First-principles data

Crystal & Space group & Case & Method & Remark & Result \\
\hline
Mg$_{2}$NiO$_{3}$ & #12 & - & r²SCAN+U & - & elastic constant (C46) -7.6 GPa \\
tetragonal Ta$_{5}$Ge$_{3}$ (110)/t-HfO$_{2}$ (100) & - & - & r²SCAN+rVV10 & this method failed a lab check: work of separation & work of separation 2.51 J/m² \\
SrPt$_{2}$In$_{5}$ & #71 & - & DFT (r2SCAN) & - & states at the Fermi level per eV per atom of its element (Sr 4d) 0.23; states at the Fermi level per eV per atom of its element (Pt 5d) 0.17; states at the Fermi level per eV per atom of its element (In 5s) 0.042; states at the Fermi level per eV per atom of its element (In 5p) 0.24 \\
BiSb11 & Cm & - & r²SCAN+rVV10 & - & resistivity times mean free path along worst axis 124 ×10⁻¹⁶ Ω m² \\
YPtAu$_{2}$ & #63 & - & DFT (r2SCAN) & - & interband ε2 (3 eV) 11; interband ε2 (5 eV) 7.3 \\
Ca2NbO3N & Cmc21 & - & DFT (r2SCAN) & - & powder d 9.76 pm/V; largest d with pump and harmonic polarised alike 21.4 pm/V; Miller ratio 0.236 pm/V \\
MgAlRhO$_{4}$ & #227 & random-alloy phase & hybrid DFT (HSE06) & - & calculated band gap with spin-orbit coupling 3.64 eV \\
Li$_{2}$CaSiS$_{4}$ & #121 & - & DFT (r2SCAN) & - & shear modulus 24.8 GPa; Young's modulus 63.5 GPa; Poisson ratio 0.28; density 2.26 g/cm³; hydrostatic bulk modulus 47.5 GPa; universal anisotropy index 0.82 \\
ordered Mg$_{0.5}$Zn$_{0.5}$Ga$_{2}$ & #47 & - & DFT (r2SCAN) & - & mean Bader basin volume (Mg) 6.8 Å³; mean Bader basin volume (Zn) 15.4 Å³; mean Bader basin volume (Ga) 20.6 Å³ \\
ScRh$_{2}$B$_{2}$ & #139 & - & DFT (r2SCAN) & - & mean Bader basin volume (Sc) 9.8 Å³; mean Bader basin volume (Rh) 15.8 Å³; mean Bader basin volume (B) 9.1 Å³ \\
Ba$_{4}$Bi$_{3}$O$_{11}$ & #38 & - & DFT (r2SCAN) & - & mean Bader charge (Ba) 1.62 e; mean Bader charge (Bi) 2.38 e; mean Bader charge (O) -1.24 e \\
Ca2CrO4 & I4/mmm & - & DFT-PBEsol & - & lowest optical phonon at the zone centre (negative if imaginary) 144.2 cm⁻¹ \\